Calculated properties

| crystal | symmetry | method | result |
|---|---|---|---|
| LaTeF | P4/nmm | r²SCAN shifted to the HSE06 gap with spin–orbit coupling | theoretical onset–gap separation (E_onset − E_gap) 0.51 eV; direct absorption onset at α = 10 μm⁻¹ 2.64 eV; direct absorption coefficient at 589 nm 4.0 per μm; ideal solar cell efficiency for a 0.5 μm thick absorber with direct absorption only 20.4 % |
| Ag₆BaTe₄ | Cm | r²SCAN+rVV10 shifted to the HSE06 gap | theoretical onset–gap separation (E_onset − E_gap) 0.11 eV; direct absorption onset at α = 10 μm⁻¹ 2.04 eV; direct absorption coefficient at 589 nm 12 per μm; ideal solar cell efficiency for a 0.5 μm thick absorber with direct absorption only 18.8 % |
| Np₂LaCs₃Te₆ | C2/m | r²SCAN+rVV10 shifted to the HSE06 gap | theoretical onset–gap separation (E_onset − E_gap) 0.18 eV; direct absorption onset at α = 10 μm⁻¹ 2.24 eV; direct absorption coefficient at 589 nm 5.4 per μm; ideal solar cell efficiency for a 0.5 μm thick absorber with direct absorption only 21.0 % |
| Ba3IrO6 | C2/m | r²SCAN shifted to the HSE06 gap | theoretical onset–gap separation (E_onset − E_gap) 0.37 eV; direct absorption onset at α = 10 μm⁻¹ 2.42 eV; direct absorption coefficient at 589 nm 0.31 per μm; ideal solar cell efficiency for a 0.5 μm thick absorber with direct absorption only 14.9 % |
| SnBaLi₂Te₄ | I4̄2m | r²SCAN+rVV10 shifted to the HSE06 gap | theoretical onset–gap separation (E_onset − E_gap) 1.00 eV; direct absorption onset at α = 10 μm⁻¹ 2.71 eV; direct absorption coefficient at 589 nm 0.65 per μm; ideal solar cell efficiency for a 0.5 μm thick absorber with direct absorption only 11.1 % |
| Fr2WF6 | I4/mmm | r²SCAN+U shifted to the HSE06 gap | theoretical onset–gap separation (E_onset − E_gap) 4.41 eV; direct absorption onset at α = 10 μm⁻¹ 6.58 eV; direct absorption coefficient at 589 nm 0.00 per μm; ideal solar cell efficiency for a 0.5 μm thick absorber with direct absorption only 0.0 % |
| Np₂BaNa₂O₇ | I4/mmm | r²SCAN shifted to the HSE06 gap | theoretical onset–gap separation (E_onset − E_gap) 0.50 eV; direct absorption onset at α = 10 μm⁻¹ 3.23 eV; direct absorption coefficient at 589 nm 0.00 per μm; ideal solar cell efficiency for a 0.5 μm thick absorber with direct absorption only 3.9 % |
| BiAsN | Cm | r²SCAN+rVV10 shifted to the HSE06 gap | theoretical onset–gap separation (E_onset − E_gap) 0.80 eV; direct absorption onset at α = 10 μm⁻¹ 1.60 eV; direct absorption coefficient at 589 nm 18 per μm; ideal solar cell efficiency for a 0.5 μm thick absorber with direct absorption only 11.3 % |
| Na₃FeSiO₇B | P2₁/m | r²SCAN+U shifted to the HSE06 gap | theoretical onset–gap separation (E_onset − E_gap) 0.06 eV; direct absorption onset at α = 10 μm⁻¹ 2.18 eV; ideal solar cell efficiency for a 0.5 μm thick absorber with direct absorption only 29.5 % |
| MoRb₆P₄ | P6₃mc | r²SCAN+rVV10 shifted to the HSE06 gap | theoretical onset–gap separation (E_onset − E_gap) 0.40 eV; direct absorption onset at α = 10 μm⁻¹ 1.98 eV; direct absorption coefficient at 589 nm 29 per μm; ideal solar cell efficiency for a 0.5 μm thick absorber with direct absorption only 22.4 % |
| RhY₂SrO₆ | P2₁/c | r²SCAN shifted to the HSE06 gap | theoretical onset–gap separation (E_onset − E_gap) 0.01 eV; direct absorption onset at α = 10 μm⁻¹ 2.02 eV; direct absorption coefficient at 589 nm 10 per μm; ideal solar cell efficiency for a 0.5 μm thick absorber with direct absorption only 20.7 % |
| Cr₂NbV₃P₆O₂₄ | P1 | r²SCAN+U shifted to the HSE06 gap | theoretical onset–gap separation (E_onset − E_gap) 0.00 eV; direct absorption onset at α = 10 μm⁻¹ 3.08 eV; direct absorption coefficient at 589 nm 0.00 per μm; ideal solar cell efficiency for a 0.5 μm thick absorber with direct absorption only 11.3 % |
| V₂CrS₆ | P2/c | r²SCAN+rVV10 shifted to the HSE06 gap | theoretical onset–gap separation (E_onset − E_gap) 0.13 eV; direct absorption coefficient at 589 nm 37 per μm; ideal solar cell efficiency for a 0.5 μm thick absorber with direct absorption only 18.5 % |
| InNaRb₂P₂ | Ibam | r²SCAN+rVV10 shifted to the HSE06 gap | theoretical onset–gap separation (E_onset − E_gap) 0.19 eV; direct absorption onset at α = 10 μm⁻¹ 2.57 eV; direct absorption coefficient at 589 nm 2.1 per μm; ideal solar cell efficiency for a 0.5 μm thick absorber with direct absorption only 21.3 % |
| Ir4Ge5 | P-4c2 | r²SCAN shifted to the HSE06 gap | theoretical onset–gap separation (E_onset − E_gap) 0.05 eV; direct absorption onset at α = 10 μm⁻¹ 1.44 eV; direct absorption coefficient at 589 nm 51 per μm; ideal solar cell efficiency for a 0.5 μm thick absorber with direct absorption only 11.0 % |
| Na4ZnP2 | R-3m | r²SCAN+rVV10 shifted to the HSE06 gap | theoretical onset–gap separation (E_onset − E_gap) 0.68 eV; direct absorption onset at α = 10 μm⁻¹ 2.86 eV; direct absorption coefficient at 589 nm 0.34 per μm; ideal solar cell efficiency for a 0.5 μm thick absorber with direct absorption only 13.1 % |